rhombohedral GeSe (R3m) was studied in PET-OMat-S (machine-learned potential), where its unit cell volume (hexagonal axes) equals 143.5 Å³, its number of formula units Z equals 3 and its volume per atom equals 23.91 Å³.